Calculated properties

formula & symmetry & system & method & remark & result \\
\hline
Rb4BeAs2 & R-3m & - & GGA-PBEsol & - & incompressibility 15 GPa \\
InPSeS$_3$ & P1, no. 1 & - & r2SCAN+rVV10 & - & isochoric specific heat capacity (298 K) 0.407 J/(g K) \\
LaCu$_3$Al$_2$ & Cmmm, no. 65 & - & r2SCAN meta-GGA & - & real part of the dielectric function at 633 nm -2.4; Im(ε) at 633 nm 19 \\
SrSnS3 & Cmcm & - & r2SCAN meta-GGA & - & lattice parameter a 3.822 Å; length of lattice vector b 12.69 Å; c-axis length 9.531 Å \\
AgVO$_3$·H$_2$O & Pnma, no. 62 & W$_\text{V}$ & r2SCAN+rVV10 with HSE06 band edges & further charges may be stable & ZPL for capture of a valence-band hole (initial charge state 0) 2.32 eV; Franck–Condon shift for hole capture at charge 0 0.49 eV; average phonon energy for hole capture in charge state 0 115 meV; PL peak position for radiative hole capture by the 0 charge state 1.83 eV; emission linewidth at room temperature for hole capture by the 0 charge state 0.57 eV \\
NaEu$_2$Se$_3$ & Immm, no. 71 & - & r2SCAN+rVV10 & - & average net Bader charge per Na atom 0.86 e; average net Bader charge per Eu atom 1.63 e; average net Bader charge per Se atom -1.37 e \\
Ba2Yb(BO3)2Cl & P21/m & - & r2SCAN meta-GGA & - & electron effective mass along the a axis 8.1 mₑ; electron effective mass m$_e$* along the b direction 9.5 mₑ \\
(001) Pd$_2$Se$_3$ surface & Pmmn, no. 59 & - & r2SCAN meta-GGA & - & γ$_{surf}$ 0.04 J m-2 \\
LaCu$_2$Sn$_2$ & I4/mmm, no. 139 & - & r2SCAN meta-GGA & - & absorption cross section per unit volume of a small sphere in water from 400 to 700 nm 15 μm²/μm³; absorption cross section per unit volume of a small sphere in water from 700 to 1350 nm 6.6 μm²/μm³ \\
CaRh$_2$GaGe & I4mm, no. 107 & - & r2SCAN meta-GGA & - & C$_{11}$ 170 GPa; C$_{12}$ 83.2 GPa; C$_{13}$ 76.0 GPa; C$_{33}$ 150 GPa; C$_{44}$ 47.8 GPa; C$_{66}$ 78.1 GPa \\
TiSi & P4/mmm & - & PBEsol+SOC & - & D(E) averaged from about 0.2 eV below to about 0.2 eV above E$_F$ 0.506 states/eV per atom; average band velocity magnitude at E$_F$ 4.916 10⁵ m/s \\
Mg$_3$Rh$_4$Ga & P4/mmm, no. 123 & - & GGA-PBEsol & - & single-crystal elastic constant C44 87.51 GPa; Voigt-Reuss-Hill Poisson ratio ν$_{VRH}$ 0.277; longitudinal wave velocity of the polycrystalline aggregate 5.506 km/s; isotropic aggregate V$_S$ 3.058 km/s; θ$_D$ from elastic constants 418.0 K \\